According to r²SCAN, NaO<sub>7</sub>V<sub>3</sub> (C2) has a unit cell volume of 275.7 Å³, a number of formula units Z of 2 and a volume per atom of 12.53 Å³. At the r²SCAN level, Ir<sub>3</sub>P<sub>2</sub>Sc<sub>3</sub>Sn (P-6m2) shows a volume of the conventional unit cell (Z = 1) of 149.3 Å³. According to rSCAN, MgHgTe2 (Pmn21) has a volume of the unit cell of 277.8 Å³, a number of atoms in the cell of 8 and a volume per atom of 34.72 Å³. According to r²SCAN, V2Re2OsSi (P-3m1) has a unit cell volume of 80.40 Å³, a number of atoms in the cell of 6 and a volume per atom of 13.40 Å³. At the PBEsol level, PdTe2 (C2/m) shows a unit-cell volume of 143.3 Å³ and a number of formula units Z of 2. According to r2SCAN+rVV10, Ag<sub>3</sub>F<sub>8</sub>Ta (C2/c) has a cell volume (Z = 4) of 636.0 Å³. At the r²SCAN level, O<sub>5</sub>ReY<sub>2</sub> (I4/m) shows a cell volume V (Z = 4) of 418.9 Å³. At the LDA level, WTa2Mo6 (P-31m) shows a cell volume of 139.2 Å³ and a number of formula units Z of 1. According to PET-OMat-S (machine-learned potential), FeNbZn<sub>2</sub> (P4/mmm) has a unit cell volume (4 atoms) of 58.59 Å³. At the r²SCAN level, Hf<sub>2</sub>Mo<sub>3</sub>Zn (P4/mmm) shows a volume of the conventional unit cell (Z = 1) of 103.3 Å³ and a volume per atom of 17.21 Å³. According to PBE0, CaO<sub>3</sub>Po (R-3) has a unit cell volume (hexagonal axes, Z = 6) of 467.4 Å³ and a volume per atom of 15.58 Å³. At the PBEsol level, Cu<sub>2</sub>Se<sub>2</sub>Tl (I4/mmm) shows a unit cell volume of 202.2 Å³, a number of atoms in the cell of 10 and a volume per atom of 20.22 Å³. According to r²SCAN, SrBi2O3(TeO3) (Cmc21) has a conventional cell volume (40 atoms) of 641.6 Å³. At the r2SCAN+SOC level, TiAlNb2C4 (C2/m) shows a unit-cell volume (16 atoms) of 169.4 Å³. At the r²SCAN level, Pt<sub>2</sub>RhSn<sub>4</sub> (R-3m) shows a cell volume (hexagonal axes, Z = 3) of 438.9 Å³. According to PET-OMAD-S (machine-learned potential), θ-Al<sub>2</sub>O<sub>3</sub> (C2/m) has a cell volume (20 atoms) of 188.7 Å³.